ordered Hf₀.₅Zr₀.₅O₂ (space group P2₁); PET-OMat-S (machine-learned potential); volume of the conventional unit cell 137.0 Å³; number of atoms in the cell 12
ZrIr (space group Cmcm); r2SCAN meta-GGA; volume of the conventional unit cell 292.8 Å³; number of formula units Z 8
LaPd2Al (space group R-3m); optB88-vdW; unit cell volume (hexagonal axes, 12 atoms) 254.7 Å³
C₁₃H₁₄Cl₂N₂Pb (space group P2₁/m); r2SCAN+rVV10; unit cell volume 688.6 Å³; number of atoms in the cell 64
NaGeN (space group P6₃mc); r2SCAN meta-GGA; cell volume V 85.62 Å³; number of formula units Z 2
Cu₆PbO₅ (space group I4mm); WC; cell volume V 284.9 Å³; number of atoms in the cell 24; volume per atom 11.87 Å³
Cu₄ScInAl₂S₄Se₄ (space group C2); r2SCAN meta-GGA; conventional cell volume (32 atoms) 679.7 Å³
SrFe₂O₄ (space group Pmna); r2SCAN+U; unit-cell volume 198.9 Å³; number of atoms in the cell 14